Computed values

With r2SCAN meta-GGA, we obtain for PdIn (space group P213) a hull distance of 0.0 meV per atom, a cohesive energy of 3.82 eV atom⁻¹, a D(EF) of 0.32 per eV per atom, a Sommerfeld constant without mass enhancement of 1.52 mJ/(mol K²) and a D_calc of 10.28 g/cm³.

Calculations on SrPdSn6 (space group Amm2, orthorhombic) with r2SCAN meta-GGA yield a hull distance of 143 meV per atom, a cohesive energy of 3.41 eV atom⁻¹, a D(EF) of 0.43 per eV per atom, a Sommerfeld constant without mass enhancement of 8.16 mJ/(mol K²), a D_calc of 7.00 g/cm³ and a spin-orbit-corrected formation energy per atom of -0.223 eV atom⁻¹.